First-principles data

Ti2AlC MAX phase (P63/mmc)
functional: vdW-DF-cx
cell volume: 109.7 Å³
number of formula units Z: 2